{"formula": "CNOs4Tc4", "sg": "P3m1", "xc": "time-dependent r2SCAN", "main peak of electron energy loss by TDDFT [eV]": 30.5}
{"formula": "LiPtAl2", "sg": "Fm-3m", "xc": "time-dependent r2SCAN", "main peak of electron energy loss by TDDFT [eV]": 18.6}